BaFe3NiP12 [R-3] | r²SCAN with spin-orbit coupling | E_inv (r2SCAN, negative for inverted bands): -0.32 eV